Simulation summary

Within r²SCAN, ScHf4Ti (Amm2) is found to have a density of 10.29 g/cm³, a mean distance to the nearest neighbour of 3.068 Å, a lattice constant a of 4.967 Å, a lattice constant b of 9.524 Å, a lattice constant c of 5.502 Å and a mean distance from Ti to its 12 nearest neighbours of 3.118 Å.
Within rSCAN, RuNb (No. 221) (constrained to the VRu lattice) is found to have a computed band gap of 0.00 eV.
Within r²SCAN, MnTeSe (No. 216) is found to have a field gradient Vzz (Se) of -4.19 ×10²¹ V/m² and a field gradient's asymmetry (Se) of 0.11.
Cu2YBr6 (No. 15) was studied in r2SCAN+U+rVV10, where its formation energy equals -1.16 eV/atom.
SmNaCs2F6 (No. 225) was studied in HSE06 (remark: 4f levels left out), where its computed band gap equals 9.09 eV.
Within r²SCAN, YFe2Si2 (I4/mmm) is found to have a rms displacement along one axis at 298 K (Y) of 0.068 Å, a rms displacement along one axis at 298 K (Fe) of 0.072 Å and a rms displacement along one axis at 298 K (Si) of 0.071 Å.
Within r²SCAN, V4CrRh (Cmmm) (remark: the magnetic order is undecided) is found to have a largest atomic moment of 0.88 μB, a magnetisation of 0.00 T, a size of the spin polarisation at Fermi level of 0.00 % and a lead of parallel spins over the best other order of -1.4 meV per magnetic atom.
Rh3CuZn4 (I4/mmm) was studied in r²SCAN, where its quadrupole coupling size (Zn) equals 4.15 MHz and its highest NQR line (Zn) equals 1.18 MHz.